r2SCAN run on ordered Ti3In0.5Al0.5 (P-6m2) finished: real part of the dielectric function at 633 nm = 2.4, dielectric loss factor ε″ at 633 nm wavelength = 25
r2SCAN run on Mg2IrPd (P4/mmm) finished: real part of the dielectric function at 633 nm = -11, dielectric loss factor ε″ at 633 nm wavelength = 22
r2SCAN+rVV10 run on YSn2Bi (P4/mmm) finished: real part of the dielectric function at 633 nm = -15, dielectric loss factor ε″ at 633 nm wavelength = 26
r2SCAN run on ScHfAu6 (C2/m) finished: real part of the dielectric function at 633 nm = -3.1, dielectric loss factor ε″ at 633 nm wavelength = 11
r2SCAN run on La2RhSi3 (Fmmm) finished: real part of the dielectric function at 633 nm = 6.9, dielectric loss factor ε″ at 633 nm wavelength = 19
r2SCAN run on Y2MnAlC (P4/mmm) finished: real part of the dielectric function at 633 nm = 6.0, dielectric loss factor ε″ at 633 nm wavelength = 19
r2SCAN run on La4Ni2C5 (Pmm2) finished: real part of the dielectric function at 633 nm = 5.2, dielectric loss factor ε″ at 633 nm wavelength = 13
r2SCAN run on AgAu3Ga (P21/m) finished: real part of the dielectric function at 633 nm = -18, dielectric loss factor ε″ at 633 nm wavelength = 14
r2SCAN run on TaNb2Rh (P42/mmc) finished: real part of the dielectric function at 633 nm = -4.4, dielectric loss factor ε″ at 633 nm wavelength = 38
r2SCAN run on CaNiRuGe2 (I-4m2) finished: real part of the dielectric function at 633 nm = 0.66, dielectric loss factor ε″ at 633 nm wavelength = 14
r2SCAN run on Sr2Pd3AsP2 (Immm) finished: real part of the dielectric function at 633 nm = 0.68, dielectric loss factor ε″ at 633 nm wavelength = 10
r2SCAN+rVV10 run on Sc3SbTe2 (Immm) finished: real part of the dielectric function at 633 nm = 4.9, dielectric loss factor ε″ at 633 nm wavelength = 6.5